First-principles data

palladium gold boride (Pd₃AuB) (space group Amm2, orthorhombic) | r2SCAN | interband ε2 (3 eV): 9.3 | interband ε2 (5 eV): 7.0